With DFT (r2SCAN), we obtain for Ca3Ac2PuN6 (space group C2/m) a mean electron mass of 6.80 m_e.
Calculations on CrCsGe<sub>2</sub>Cl<sub>8</sub> (space group P-3, trigonal) with r²SCAN+U+rVV10 yield a net moment of 0.25 μB/atom.
Calculations on rubidium lead trichloride (space group Cm, monoclinic) with r²SCAN+rVV10 yield a density of 4.02 g/cm³, an energy above competing phases of 99 meV/atom and a cohesive energy of 3.29 eV/atom.
Calculations on lanthana (space group R-3c, rhombohedral) with DFT (r2SCAN) yield an electron Frohlich coupling of 2.24, an electron polaron binding of 150 meV, an electron polaron mass of 1.0 m_e, a hole Frohlich coupling of 3.59 and a hole polaron binding of 245 meV.
Calculations on Al substituting for Ga (site 3 of 3) in Ca2Cu3ZnGa4 (space group P-4m2) (1 in 16) with hybrid DFT (HSE06) (remark: doubtful: the cells may differ in a second way, such as a distortion that only some of them made, so their differences needn't come from the stated change) yield a density of states within about 0.4 eV of the Fermi level of 0.342 states/eV per atom.
Calculations on neutral interstitial boron in Pt<sub>5</sub>B<sub>2</sub> (space group P-1, triclinic) (B-rich case, periodic cell with 28 atoms) with DFT-PBEsol yield a defect formation energy of 0.23 eV.
Calculations on Zn<sub>2</sub>CdMg<sub>2</sub>Te<sub>5</sub> (space group I-4m2, tetragonal) with PET-MAD-S 1.6 (machine-learned potential) yield a lowest optical phonon at the zone centre (negative if imaginary) of 34.11 cm⁻¹.
With r²SCAN+rVV10, we obtain for CdSe(11-20) (P6<sub>3</sub>mc) on a CuGaSe<sub>2</sub>(101) (I-42d) substrate a work of separation of 0.471 J/m², a shortest distance across of 2.49 Å and an interface dipole of -0.168 eV.
Calculations on Pt<sub>12</sub>Mn<sub>3</sub>Hf (space group P4/mmm, tetragonal) with DFT (r2SCAN) yield a log moment slope with log volume of 0.43 and a hydrostatic bulk modulus of 232 GPa.
With DFT (r2SCAN), we obtain for Sr<sub>2</sub>Se<sub>3</sub> (space group I4<sub>1</sub>md, tetragonal) a lowest optical phonon at the zone centre (negative if imaginary) of 14.86 cm⁻¹.
Calculations on AlNb<sub>2</sub>C MAX phase (space group P6<sub>3</sub>/mmc, hexagonal) with DFT (r2SCAN) yield a resistivity at 300 K (a) of 12 μΩ cm and a resistivity at 300 K (c) of 60 μΩ cm. Measurements on AlNb2C (P63/mmc) find a resistivity of 39 μΩ cm (211 MAX phase, 300 K).
Calculations on Ag2ZnF5 (space group Cc) with hybrid DFT (HSE06) yield a calculated band gap of 0.73 eV.